DFT results

1. ordered Ba$_{1.5}$Ca$_{0.5}$GeO$_{4}$ [P$\bar{3}$m1, No. 164]: DFT (r2SCAN) energy above the convex hull 0.0 meV atom⁻¹, cohesive energy 5.51 eV per atom, crystallographic density D$_{x}$ 5.34 g/cm^3
2. AgInTeS [I2$_{1}$2$_{1}$2$_{1}$, No. 24], (110)-oriented surface, terminated by S over AgIn, from the bulk band edges: hybrid DFT (HSE06) E$_{vac}$ − E$_{VBM}$ 5.94 eV